Compound  Symmetry  System  Theory  Remark  Result
MnPo2  R-3m  -  r2SCAN+rVV10  -  total magnetic moment per atom 1.08 μB/atom
W2MoVS8  Imm2  As substituting for S (site 3 of 4), 1 in 16  optB88-vdW  -  D(E) averaged from about 0.4 eV below to about 0.4 eV above EF 0.464 states/eV per atom
ordered Mo0.5W1.5Nb  P4/mmm  -  GGA-PBEsol  -  atomic volume 16.1 Å³/atom
Sc6Al2CN  Fm-3m  -  r²SCAN  -  computed band-gap energy 0.00 eV
lead tin sulfide (PbSn3S4)  Pm  -  r2SCAN+rVV10  -  zz component of the Pb electric-field-gradient tensor in its principal axis system -15.9 ×10²¹ V/m²; (Vxx − Vyy)/Vzz at the Pb site 0.38
magnesium nickel niobium oxide (Mg2NiNb2O8)  C2/c  -  r2SCAN+U  -  average second-order on-site IFC of Mg atoms 186 N/m; average second-order on-site IFC of Ni atoms 169 N/m; average second-order on-site IFC of Nb atoms 541 N/m; average second-order on-site IFC of O atoms 227 N/m
Hf-Co-Al compound Hf4Co3Al16  P4/mmm  -  r²SCAN  -  ρλ along the worst axis 44.8 ×10⁻¹⁶ Ω m²
Zr-Rh-Ir compound Zr6Rh5Ir  Immm  -  r²SCAN  -  avg. Bader vol. (Zr) 13.4 Å3; avg. Bader vol. (Rh) 21.5 Å3; avg. Bader vol. (Ir) 24.7 Å3
chalcopyrite silver gallium selenide  I-42d  -  r2SCAN and r2SCAN+rVV10  signs depend on the cell's orientation  Pockels coefficient r41 -3.80 pm/V; Pockels coefficient r63 -3.46 pm/V
Na3Cu3SeS2  Cmcm  -  HSE06  -  computed smallest direct band-gap energy Eg,dir 2.01 eV; computed band gap with SOC 1.72 eV
Zr-Rh-Pd-Au compound ZrRhPdAu  Pmmm  -  MACE-MPA-0 (machine-learned potential)  without LO-TO splitting  highest-frequency Γ mode without LO–TO splitting 187 1/cm
barium ytterbium silver sulfide (Ba2YbAg5S6)  C2/m  -  r²SCAN  -  electronic density of states N(EF) with SO coupling 0.46 per eV per atom
Y-Ag-Al compound YAgAl2  R-3m  -  r²SCAN  -  bulk modulus B0 91 GPa
Ag-Au-Al compound AgAu6Al2  Amm2  -  r²SCAN  -  bulk modulus B0 97 GPa
scandium hafnium nitride (ScHf3N)  Pmn2_1  dilute La impurity  r²SCAN  -  enthalpy of solution of La 1.41 eV; La dissolution enthalpy under solute-saturated conditions 1.41 eV; volume change per La solute atom 8.8 Å3
HfZr3C4  Pm-3m  -  r²SCAN  -  ε2^inter(0.5 eV) 31; ε2^inter(0.75 eV) 32; ε2^inter(1 eV) 25; ε2^inter(1.25 eV) 20; ε2^inter(1.5 eV) 18; ε2^inter(2 eV) 15